Calculated properties

We ran r2SCAN+rVV10 on the 193Ir nuclear gamma resonance (NGR) spectrum of RhIrBi6 [C2/m, no. 12] and found that its isomer shift (IS) at the Ir site relative to Ir metal is -0.58 mm/s.
When InGa4N5 [I-4, no. 82] is calculated with HISS+SOC, the theoretical band gap is 3.1 eV. Experiment gives In0.20Ga0.80N (alloy, P63mc) a band gap of 2.4 eV (film, 298 K, n-type, corrected for Fermi energy using interpolated electron mass, resonant Raman scattering).
We ran r2SCAN shifted to the HSE06 gap on NaCrNpO6 [C2/c, no. 15] and found that its n(589 nm) at 11° from c is 2.02, its refractive index along the b axis at 589 nm is 2.47 and its refractive index at 589 nm in a direction 12° from the a axis is 2.61.
We ran LDA on o-lithium borohydride and found that its ΔH_f is -0.4 eV/atom. Experimentally, it has a formation enthalpy of -190.8 kJ/mol (298 K).
We ran r2SCAN on La2Cu4Ga3Al [P-4m2, no. 115] and found that its unscreened Drude ħω_p is 4.79 eV, its minimum principal-axis bare plasma energy ħω_p,min is 4.15 eV, its lowest plasmon energy is 13.32 eV, its LSPR quality factor −ε′/ε″ (λ = 633 nm) is 0.16, its fraction of incident sunlight absorbed by an opaque specimen is 38 % and its daylight transmission at 10 nm thickness is 32 %.
We ran r2SCAN+rVV10 on SrAgCrTe3 [P2_1/m, no. 11] and found that its bulk modulus divided by modulus of rigidity is 2.32, its longitudinal speed of sound is 3.22 km/s, its transverse speed of sound is 1.68 km/s, its average sound velocity is 1.88 km/s, its θ_D is 186 K and its minimum lattice contribution to the thermal conductivity is 0.40 W/mK.
When YSc2Cu4Si4 [Immm, no. 71] is calculated with r2SCAN, the elastic shear modulus is 88.3 GPa, the E is 214 GPa, the negative ratio of transverse to axial strain is 0.21, the calculated density is 5.32 g/cm^3, the bulk modulus B is 123 GPa and the universal anisotropy is 0.08.
When Cd2ZnS2Se [P3m1, no. 156] (at 3 GPa) is calculated with r2SCAN, the mean atomic volume is 23 Å^3/atom.
We ran r2SCAN on Lu7Pd2Te2 [Imm2, no. 44] and found that its DOS at the Fermi level (SOC included) is 0.76 per eV per atom.
When cubic TiIr3(100) on orthorhombic Zn2SnO4(001) [spinel (100)] is calculated with r2SCAN+rVV10, the minimum atom–atom distance between film and substrate is 1.87 angstrom and the interfacial dipole is 0.942 eV.
We ran r2SCAN+rVV10 on BaSrZnSe3 [Pnma, no. 62] and found that its bulk modulus B_0 is 46 GPa.
When stannite-type copper cadmium tin sulfide (temperature: 300) is calculated with Boltzmann equation in r2SCAN+rVV10, the mean κ_lat at room temperature obtained by solving the phonon Boltzmann equation with r2SCAN force constants is 6.62 W/mK, the lowest directional κ_L at room temperature (r2SCAN, phonon BTE) is 5.57 W/mK, the κ_L,max/κ_L,min at room temperature (r2SCAN, BTE) is 1.28, the r2SCAN+vdW average phonon linewidth-to-frequency ratio at room temperature is 1.8 % and the fraction of the phonon thermal conductivity carried by interband tunneling at room temperature (r2SCAN BTE) is 1.70 %.
We ran r2SCAN on BaSrMgNbO6 [F-43m, no. 216] and found that its Im ε_inter at ħω = 3 eV is 0.13 and its Im ε_inter at ħω = 5 eV is 5.1.
We ran HSE06 on aluminum arsenide [Cmcm, no. 63] (remark: doubtful) and found that its mean Fermi velocity ⟨v_F⟩ is 6.996 10⁵ m/s.
We ran r2SCAN with HSE06's shift on amorphous H38N32Si30 at 2.031 g/cm³ (remark: a learned potential made the glass; this method failed a lab check: refractive index) and found that its real part of the refractive index at 633 nm is 1.831.
When MgGa2Se2S2 [C2, no. 5] is calculated with r2SCAN (remark: doubtful), the hole conductivity effective mass (directional harmonic mean) is 0.604 m_0.
We ran r2SCAN on Cs2NaPuF6 [Fm-3m, no. 225] and found that its electron effective mass m_n* (density of states) is 32 m_0, its effective density of states in the conduction band at room temperature is 4.6e+21 per cm³, its spacing of the two lowest conduction bands in the spin channel of the CBM is 0.00 eV, its absolute energy difference between the majority- and minority-spin conduction band edges is 1.27 eV, its valence-band density-of-states effective mass is 32 m_0 and its 300 K effective density of valence-band states N_V is 4.5e+21 per cm³.
When SrCu3Ag2 [P6/mmm, no. 191] is calculated with r2SCAN, the Im ε_inter at ħω = 3 eV is 5.8 and the Im ε_inter at ħω = 5 eV is 3.1.
We ran r2SCAN+rVV10 on K2SrNpCl8 [P2/m, no. 10] and found that its mean atomic volume is 28 Å^3/atom.
We ran HSE06 on Cs2RbCrH6 [Fm-3m, no. 225] and found that its theoretical E_g^dir is 4.77 eV.
We ran HSE06 on Tl2InBr5 [I4mm] and found that its theoretical E_g^dir is 3.71 eV, its theoretical E_g^SOC is 3.47 eV and its theoretical direct band gap with SOC is 3.55 eV.
When Te vacancy in NaPrTe2 [Fd-3m] is calculated with r2SCAN+rVV10 with HSE06 band edges (remark: further charges may be stable), the zero-phonon line (ZPL) for hole capture at q = +1 is 1.12 eV, the Franck-Condon shift d_FC for capture of a hole by a center of charge +1 is 0.48 eV, the mean phonon energy ħω for hole capture at q = +1 is 14 meV, the HR factor S, lower limit (h⁺ capture, charge state +1) is 34.0, the classical nonradiative hole-trapping barrier (defect charge +1 before capture) is 0.21 eV and the peak photon energy emitted if hole capture by the +1 charge state is radiative is 0.64 eV.
We ran r2SCAN on Ni4Rh5 [I4/mmm] and found that its Ni 3d electron count per atom (filled states) is 8.7, its normalized first moment of the occupied Ni 3d projected density of states about E_F is -2.11 eV, its Rh 4d electron count per atom (filled states) is 8.2 and its normalized first moment of the occupied Rh 4d projected density of states about E_F is -3.01 eV.
We ran r2SCAN on AgCrZrS4 [P2/m] and found that its mean atomic volume is 21 Å^3/atom.